hexagonal ScAl3C3(0001) on top of orthorhombic LaYO3(110) by r2SCAN+rVV10 → ideal work of separation 1.91 J/m^2, shortest interatomic distance across the interface 2.02 Å, interfacial dipole energy 1.11 eV